Computed values

Crystal, Theory, Valence band lineup (TiNb3O6 measured from CuGaSe2) [eV], Conduction band lineup (TiNb3O6 measured from CuGaSe2) [eV]
TiNb3O6(10-11) [R-3] on copper gallium diselenide (110) [I-42d], r2SCAN+rVV10 with HSE06 band edges, -0.336, -0.352